Simulation summary

GGA-PBEsol predicts that TaNO [I41md] (+1.5% biaxial strain in the (001) plane, other dimensions held) (remark: doubtful: two programs disagree under PBEsol) has a linear birefringence (e-ray index minus o-ray index) of -0.114. r2SCAN+SOC gives electrons in WMo3Se4S4 [P3m1] (remark: The undoped crystal's own electrons and holes change the coefficient by 10 μV/K or more up to 10¹⁸ per cm³ at 600 K and up to 10¹⁹ at 900 K, and the second set's often at heavier doping and lower temperature too. Those values hang on the gap, and on giving electrons and holes the same relaxation time. r2SCAN usually makes a gap too narrow. HSE06 gives these bands a gap of 0.90 eV) a Seebeck coefficient at 900 K and a carrier concentration of 1e+18 cm⁻³ of -144 μV K⁻¹, a Seebeck coefficient at 900 K and a carrier concentration of 1e+19 cm⁻³ of -340 μV K⁻¹, a Seebeck coefficient at 900 K and a carrier concentration of 1e+20 cm⁻³ of -196 μV K⁻¹ and a Seebeck coefficient at 900 K and a carrier concentration of 1e+21 cm⁻³ of -91 μV K⁻¹. r2SCAN meta-GGA gives Ir3 La2 Pd1 Sb4 [#115] a N(EF) with SOC of 0.61 per eV per atom. GGA-PBEsol predicts that Hf1 Rh1 Si2 [#31] (at the lattice parameters of HfNiSi2) has a λep of 0.640 and a 300 K electron mean free path of 3.489 nm. r2SCAN meta-GGA gives Rh1 Ru3 V4 [#123] a maximum spin moment within an atomic sphere of 1.06 μB. r2SCAN+rVV10 predicts that Mo1 Pt3 Se2 Te6 [#156] (remark: without LO-TO splitting) has an ω_max(Γ) of 272 cm-1. r2SCAN meta-GGA gives the (0001) face of C3 Si2 Ti5 [#166] (Ti termination above C) a WF of 4.69 eV. r2SCAN meta-GGA predicts that the (110) face of Nb8 Sn1 [#139] (thickness t = 13.9 Å) has a density of electronic states g(E) within roughly 0.2 eV on either side of the Fermi level of 1.158 states/eV per atom. r2SCAN+rVV10 gives Li(110) (Im-3m) on top of Cr(110) (Im-3m) an ideal work of separation of 2.37 J/m², a shortest film–substrate distance of 2.78 Å and a ΔΦ (film relative to the substrate) of -1.43 eV. r2SCAN meta-GGA predicts that Mo1 Pd3 [#59] has a modulus of elasticity in shear of 82 GPa and a Young's modulus E of 220 GPa. r2SCAN meta-GGA predicts that In2ScAlO6 [R-3] has a lowest zone-center optical phonon frequency (negative if imaginary) of 107.6 cm-1, an average lattice thermal conductivity at 300 K of 4.934 W m⁻¹ K⁻¹, a lattice thermal conductivity perpendicular to the c axis at 300 K of 5.066 W m⁻¹ K⁻¹, a lattice thermal conductivity in the c direction at 300 K of 4.668 W m⁻¹ K⁻¹ and an average κL at 300 K (isotopically pure) of 4.936 W m⁻¹ K⁻¹. HSE06+SOC gives free holes in ordered PtSe0.25S0.75 [#115] a Seebeck coefficient at 600 K and a carrier concentration of 1e+18 cm⁻³ of 661 μV K⁻¹, a Seebeck coefficient at 600 K and a carrier concentration of 1e+19 cm⁻³ of 465 μV K⁻¹, a Seebeck coefficient at 600 K and a carrier concentration of 1e+20 cm⁻³ of 288 μV K⁻¹ and a Seebeck coefficient at 600 K and a carrier concentration of 1e+21 cm⁻³ of 153 μV K⁻¹. r2SCAN meta-GGA predicts that SrPdAgAs2 [P4/nmm] has an As 4p electron count per atom (filled states) of 4.0 and an As 4p-band center vs. EF (occupied states) of -3.23 eV. r2SCAN+rVV10 gives La2ZnSnBi3 [P-4m2] a mean atomic volume of 29.8 Å³/atom. r2SCAN meta-GGA gives Ca6 In1 O8 [#225] a d ln M/d ln V of 0.12 and a bulk modulus (K) of 105 GPa. r2SCAN+U+rVV10 gives I3 Mn1 Na1 [#11] an E_above_hull of 40 meV per atom, a theoretical density of 4.49 g/cm³ and a DFT+SOC formation energy of -1.041 eV atom⁻¹. r2SCAN+rVV10 with HSE06 band edges gives Fe_Al in Al1 As1 Cd1 Se1 [#160] a number of unpaired electrons in the 0 charge state of 5 and a number of unpaired electrons in the -1 charge state of 4. r2SCAN meta-GGA predicts that Rh1 Y1 Zn11 [#12] has an Y 4d electron count per atom (filled states) of 2.9, an Y 4d-band center vs. EF (occupied states) of -2.21 eV, a Rh 4d electron count per atom (filled states) of 8.8, a Rh 4d-band center vs. EF (occupied states) of -2.58 eV, a Zn 3d electron count per atom (filled states) of 10 and a Zn 3d-band center vs. EF (occupied states) of -7.64 eV. r2SCAN meta-GGA gives MgSc4Se5 [I4/m] a bulk modulus B of 83 GPa. r2SCAN meta-GGA gives SrHfO3 [P4/mbm] a band gap pressure coefficient of 9.4 meV/GPa, a theoretical slope of Eg versus the natural logarithm of volume of -1.53 eV, a theoretical logarithmic volume derivative of the minimum direct bandgap of 0.47 eV and a bulk modulus (K) of 162 GPa. r2SCAN+SOC gives C11H8FeN4O7 [#2] a Fe orbital magnetic moment (spin quantization axis along [1 −0.91 −0.99]) of 0.041 μB and a Fe orbital magnetic moment (spin quantization axis along [1 0.87 −0.04]) of 0.034 μB. r2SCAN meta-GGA gives TaSb3O8 [Pc] (remark: without LO-TO splitting) an ω_max(Γ) of 880 cm-1. HSE06 hybrid DFT gives the (110) face of Cs3 Se2 Te2 [#2] (thickness t = 8.8 Å) a theoretical E_gap of 1.47 eV. r2SCAN meta-GGA predicts that the (110) face of Al20 Cr2 U1 [#227] (a half layer of CrAl termination above 2 Al) has a directionally averaged tensile surface stress of 2.2 N/m. HSE06 hybrid DFT gives F8 Hf1 Mn2 [#12] a magnitude of the largest Mn magnetic moment within atomic spheres of 4.26 μB. r2SCAN meta-GGA predicts that Nb2 Pd1 Ta2 [#69] has a bandwidth of hyperbolic dispersion of 0.00 eV and a ⟨ε2^inter⟩ (800–2500 nm) of 55. B1WC predicts that SrMg2P2O8 [R-3] (on the lattice of SrMg2As2O8) has a theoretical minimum direct band gap of 6.462 eV. PBEsol+SOC predicts that Al4 Au1 Pt1 [#123] has a phonon energy at which the cumulative resistivity at 77 K reaches 50% of its total of 10 meV. r2SCAN meta-GGA gives Al1 O6 Pd1 Sr2 [#87] a total magnetic moment per atom of 0.10 μB per atom. r2SCAN+U gives NaTl2Cr3F12 [C2/m] a magnitude of the Cr spin magnetic moment with spin-orbit coupling of 2.37 μB. r2SCAN meta-GGA gives N2 O3 Zr3 [#63] a temperature derivative of the energy gap at 300 K of -0.33 meV/K, a band gap ZPR of -383 meV, a band gap renormalization at 300 K of -427 meV, an Eg(300 K) − Eg(0 K) of -44 meV and an average electronic contribution to the dielectric constant of 5.40. r2SCAN meta-GGA predicts that CaFe5As3 [P21/m] has a Ca 3d contribution to N(EF) in states per eV per Ca atom of 0.14, a Fe 3d contribution to N(EF) in states per eV per Fe atom of 0.53, an As 4s contribution to N(EF) in states per eV per As atom of 0.013 and an As 4p contribution to N(EF) in states per eV per As atom of 0.17.